Compound; Symmetry; Method; Result
monoclinic nickel germanide; C2/m; r2SCAN; volume of the unit cell (16 atoms) 212.2 Å³
tetragonal CaOsO3; I4/mcm; SevenNet-l3i5 (machine-learned potential); cell volume V (Z = 4) 238.3 Å³
orthorhombic TlAl3Te5; Cmc21; r2SCAN+rVV10; "volume of the conventional unit cell 1251 Å³; number of atoms in the cell 36"
GeSi5C6; P3m1; PBEsol; "volume of the conventional unit cell 127.2 Å³; number of atoms in the cell 12"
monoclinic ordered Mg0.75Cd0.25O; Cm; MACE-MPA-0 (machine-learned potential); unit cell volume (32 atoms) 401.2 Å³
trigonal Sr2CaP2; P3m1; LAK; "volume of the unit cell 153.9 Å³; number of formula units Z 1; volume per atom 30.79 Å³"
A15 Cr3Ga; -; PBE+D3; "unit cell volume (Z = 2) 94.00 Å³; volume per atom 11.75 Å³"
monoclinic Rb2LaBiS4; P2/m; r2SCAN; "conventional cell volume 238.9 Å³; number of formula units Z 1; volume per atom 29.87 Å³"
rhombohedral Au8Sc7TiS16; R-3m; r2SCANh; "unit cell volume (hexagonal axes, 96 atoms) 2163 Å³; volume per atom 22.53 Å³"
monoclinic antimony sulfoiodide; C2/m; r2SCAN+rVV10; "unit cell volume 365.2 Å³; number of atoms in the cell 12"
BaMgOPo; P63mc; LDA; "unit cell volume 216.5 Å³; number of atoms in the cell 8; volume per atom 27.07 Å³"
monoclinic ordered BaGeAs0.5P1.5; C2; vdW-DF-C09; cell volume (16 atoms) 415.4 Å³
YCr2C2; Fddd; r2SCAN; "unit cell volume 486.4 Å³; number of formula units Z 8"
TaAg8; I4/mmm; PBEsol; "unit cell volume 302.1 Å³; number of atoms in the cell 18; volume per atom 16.78 Å³"
Cd2Sn2As3P; C2; r2SCAN+rVV10; "conventional cell volume 435.7 Å³; number of formula units Z 2"
ScIn3N4; Pm-3m; r2SCAN; "cell volume V 99.28 Å³; number of formula units Z 1"
orthorhombic Co13Ga3; Amm2; r2SCAN; cell volume (32 atoms) 363.2 Å³
hexagonal Ta3RhC2; P63/mmc; r2SCAN; "conventional cell volume 155.8 Å³; number of formula units Z 2"
hexagonal Cu2SnSb; P-6m2; OFR2; "unit-cell volume (Z = 1) 74.73 Å³; volume per atom 18.68 Å³"
hexagonal Mg2CoGa3; P63/mmc; r2SCAN; volume of the unit cell (12 atoms) 188.2 Å³
cubic YbLuAu2; Fm-3m; PBE; "volume of the conventional unit cell 361.9 Å³; number of atoms in the cell 16; volume per atom 22.62 Å³"
monoclinic Ag2RuF8; C2/m; r2SCAN; unit cell volume (22 atoms) 330.2 Å³
GeSi2N4; P21/m; PET-OMAD-S (machine-learned potential); "cell volume 155.2 Å³; number of atoms in the cell 14; volume per atom 11.09 Å³"
rhombohedral Li2Sn2TeSe2; R-3m; r2SCAN+rVV10; "unit cell volume (hexagonal axes) 523.1 Å³; number of formula units Z 3"
Ag2PdAl3; P3m1; PBEsol; "unit-cell volume (Z = 1) 94.98 Å³; volume per atom 15.83 Å³"
orthorhombic AlGa; Cmcm; PBEsol; "volume of the conventional unit cell 144.0 Å³; number of formula units Z 4; volume per atom 17.99 Å³"
orthorhombic Co2PtNi5; Cmmm; PBEsol; cell volume V (16 atoms) 176.9 Å³
monoclinic Rb3Cr3TeS5; Cm; r2SCAN; "cell volume (Z = 2) 556.0 Å³; volume per atom 23.17 Å³"
CdZn4STe4; Imm2; r2SCAN+rVV10; unit-cell volume (20 atoms) 547.4 Å³
trigonal InGaB2N4; P3m1; PBEsol; "conventional cell volume 75.25 Å³; number of formula units Z 1"
monoclinic SrPb5Te6; C2/m; r2SCAN+rVV10; volume of the conventional unit cell (Z = 2) 834.2 Å³
orthorhombic erbium monosilicide; Pnma; r2SCAN; "conventional cell volume 166.5 Å³; number of atoms in the cell 8; volume per atom 20.81 Å³"